DFT results

SrFeNpO5 in C2/c by r²SCAN+U shifted to the HSE06 gap → long-wavelength index of refraction 2.16, electronic dielectric constant 4.65, index of refraction at 589 nm 2.46, zero-frequency electronic birefringence Δn(0) 0.120, birefringence at a wavelength of 589 nm 0.266, direct-transition absorption onset at α = 1 × 10⁴ cm⁻¹ 2.05 eV
Ba$_{3}$Bi$_{2}$F$_{12}$ in No. 1 by r²SCAN shifted to the HSE06 gap + spin-orbit coupling → long-wavelength index of refraction 1.64, electronic dielectric constant 2.70, index of refraction at 589 nm 1.66, zero-frequency electronic birefringence Δn(0) 0.033, birefringence at a wavelength of 589 nm 0.037, Abbe number (ν$_{d}$) 46
TlYSeS in P-6m2 by r²SCAN+rVV10 shifted to the HSE06 gap → long-wavelength index of refraction 2.64, electronic dielectric constant 6.99, index of refraction at 589 nm 2.85, zero-frequency electronic birefringence Δn(0) 0.099, birefringence at a wavelength of 589 nm 0.121, direct-transition absorption onset at α = 1 × 10⁴ cm⁻¹ 3.22 eV
Li$_{2}$BaSb$_{2}$ in No. 139 by r²SCAN+rVV10 shifted to the HSE06 gap → long-wavelength index of refraction 3.47, electronic dielectric constant 12.0, index of refraction at 589 nm 3.29, zero-frequency electronic birefringence Δn(0) 0.673, birefringence at a wavelength of 589 nm 0.046, direct-transition absorption onset at α = 1 × 10⁴ cm⁻¹ 0.88 eV
KB$_{5}$O$_{7}$(OH)$_{2}$ in No. 14 by r²SCAN shifted to the HSE06 gap → long-wavelength index of refraction 1.51, electronic dielectric constant 2.28, index of refraction at 589 nm 1.52, zero-frequency electronic birefringence Δn(0) 0.062, birefringence at a wavelength of 589 nm 0.064, Abbe number (ν$_{d}$) 83
Ca$_{2}$IrH$_{5}$ in No. 107 by r²SCAN shifted to the HSE06 gap → long-wavelength index of refraction 2.38, electronic dielectric constant 5.66, index of refraction at 589 nm 2.63, zero-frequency electronic birefringence Δn(0) 0.355, birefringence at a wavelength of 589 nm 0.232, direct-transition absorption onset at α = 1 × 10⁴ cm⁻¹ 1.60 eV
Cs2 S6 U1 Y2 in C2/m by r²SCAN+rVV10 shifted to the HSE06 gap → long-wavelength index of refraction 2.03, electronic dielectric constant 4.13, index of refraction at 589 nm 2.10, zero-frequency electronic birefringence Δn(0) 0.113, birefringence at a wavelength of 589 nm 0.137, Abbe number (ν$_{d}$) 20
LaPrCr$_{2}$O$_{8}$ in No. 119 by r²SCAN+U shifted to the HSE06 gap → long-wavelength index of refraction 2.02, electronic dielectric constant 4.08, index of refraction at 589 nm 2.09, zero-frequency electronic birefringence Δn(0) 0.138, birefringence at a wavelength of 589 nm 0.124, direct-transition absorption onset at α = 1 × 10⁴ cm⁻¹ 2.35 eV
Tl$_{5}$I$_{3}$Br$_{2}$ in No. 12 by r²SCAN+rVV10 shifted to the HSE06 gap → long-wavelength index of refraction 2.33, electronic dielectric constant 5.45, index of refraction at 589 nm 2.51, zero-frequency electronic birefringence Δn(0) 0.017, birefringence at a wavelength of 589 nm 0.021, direct-transition absorption onset at α = 1 × 10⁴ cm⁻¹ 2.68 eV
Hf2Pd2GaBi in I-42d by r²SCAN shifted to the HSE06 gap + spin-orbit coupling → long-wavelength index of refraction 4.44, electronic dielectric constant 19.7, index of refraction at 589 nm 4.97, zero-frequency electronic birefringence Δn(0) 0.021, birefringence at a wavelength of 589 nm 0.258, direct-transition absorption onset at α = 1 × 10⁴ cm⁻¹ 1.09 eV
Na$_{2}$CaHgF$_{8}$ in No. 10 by r²SCAN shifted to the HSE06 gap → long-wavelength index of refraction 2.28, electronic dielectric constant 5.21, zero-frequency electronic birefringence Δn(0) 0.700, birefringence at a wavelength of 589 nm 1.305, direct-transition absorption onset at α = 1 × 10⁴ cm⁻¹ 0.98 eV
CaPdP$_{2}$O$_{7}$ in No. 74 by r²SCAN shifted to the HSE06 gap → long-wavelength index of refraction 1.80, electronic dielectric constant 3.23, index of refraction at 589 nm 1.83, zero-frequency electronic birefringence Δn(0) 0.095, birefringence at a wavelength of 589 nm 0.109, direct-transition absorption onset at α = 1 × 10⁴ cm⁻¹ 4.65 eV
ZnCoP$_{2}$O$_{7}$ in No. 14 by r²SCAN+U shifted to the HSE06 gap → long-wavelength index of refraction 1.70, electronic dielectric constant 2.89, index of refraction at 589 nm 1.72, zero-frequency electronic birefringence Δn(0) 0.036, birefringence at a wavelength of 589 nm 0.038, Abbe number (ν$_{d}$) 66
Li$_{4}$MnV$_{3}$O$_{8}$ in No. 12 by r²SCAN+U shifted to the HSE06 gap → long-wavelength index of refraction 2.12, electronic dielectric constant 4.49, index of refraction at 589 nm 2.24, zero-frequency electronic birefringence Δn(0) 0.388, birefringence at a wavelength of 589 nm 0.557, direct-transition absorption onset at α = 1 × 10⁴ cm⁻¹ 2.78 eV
Tl$_{3}$Ba$_{2}$NpS$_{6}$ in No. 12 by r²SCAN+rVV10 shifted to the HSE06 gap → long-wavelength index of refraction 2.59, electronic dielectric constant 6.71, index of refraction at 589 nm 2.96, zero-frequency electronic birefringence Δn(0) 0.171, birefringence at a wavelength of 589 nm 0.395, direct-transition absorption onset at α = 1 × 10⁴ cm⁻¹ 1.55 eV
RbPu$_{2}$O$_{7}$ in No. 74 by r²SCAN shifted to the HSE06 gap → long-wavelength index of refraction 2.20, electronic dielectric constant 4.85, index of refraction at 589 nm 2.40, zero-frequency electronic birefringence Δn(0) 0.219, birefringence at a wavelength of 589 nm 0.207, direct-transition absorption onset at α = 1 × 10⁴ cm⁻¹ 2.58 eV
C$_{11}$H$_{6}$Cl$_{2}$FN in No. 2 by r²SCAN+rVV10 shifted to the HSE06 gap → long-wavelength index of refraction 1.84, electronic dielectric constant 3.37, index of refraction at 589 nm 1.89, zero-frequency electronic birefringence Δn(0) 0.404, birefringence at a wavelength of 589 nm 0.463, Abbe number (ν$_{d}$) 20
Ca2 F8 U1 in I4/mmm by r²SCAN+U shifted to the HSE06 gap → long-wavelength index of refraction 1.50, electronic dielectric constant 2.25, index of refraction at 589 nm 1.51, zero-frequency electronic birefringence Δn(0) 0.019, birefringence at a wavelength of 589 nm 0.021, Abbe number (ν$_{d}$) 77
Fr$_{2}$VOF$_{4}$·H$_{2}$O in No. 15 by r²SCAN+U shifted to the HSE06 gap → long-wavelength index of refraction 1.60, electronic dielectric constant 2.55, index of refraction at 589 nm 1.61, zero-frequency electronic birefringence Δn(0) 0.114, birefringence at a wavelength of 589 nm 0.122, Abbe number (ν$_{d}$) 62
Ca$_{6}$ThTe$_{8}$ in No. 225 by r²SCAN shifted to the HSE06 gap + spin-orbit coupling → long-wavelength index of refraction 2.51, electronic dielectric constant 6.29, index of refraction at 589 nm 2.79, direct-transition absorption onset at α = 1 × 10⁴ cm⁻¹ 2.46 eV, calculated excess of the optical onset over the energy gap 0.62 eV, direct-transition absorption onset at α = 10 × 10⁴ cm⁻¹ 2.82 eV
BiGa2Al(BO3)4 in C2 by r²SCAN shifted to the HSE06 gap + spin-orbit coupling → long-wavelength index of refraction 1.90, electronic dielectric constant 3.60, index of refraction at 589 nm 1.94, zero-frequency electronic birefringence Δn(0) 0.083, birefringence at a wavelength of 589 nm 0.089, Abbe number (ν$_{d}$) 34
Cs2RbHgH5 in I4/mcm by r²SCAN shifted to the HSE06 gap → long-wavelength index of refraction 1.79, electronic dielectric constant 3.20, index of refraction at 589 nm 1.85, zero-frequency electronic birefringence Δn(0) 0.020, birefringence at a wavelength of 589 nm 0.025, Abbe number (ν$_{d}$) 19
Ba2AgWO6 in C2/m by r²SCAN shifted to the HSE06 gap → long-wavelength index of refraction 2.78, electronic dielectric constant 7.74, index of refraction at 589 nm 3.35, zero-frequency electronic birefringence Δn(0) 0.948, birefringence at a wavelength of 589 nm 1.982, direct-transition absorption onset at α = 1 × 10⁴ cm⁻¹ 1.92 eV
CsTlTcBr$_{6}$ in No. 5 by r²SCAN+rVV10 shifted to the HSE06 gap → long-wavelength index of refraction 2.03, electronic dielectric constant 4.11, index of refraction at 589 nm 2.35, zero-frequency electronic birefringence Δn(0) 0.144, birefringence at a wavelength of 589 nm 0.430, direct-transition absorption onset at α = 1 × 10⁴ cm⁻¹ 2.32 eV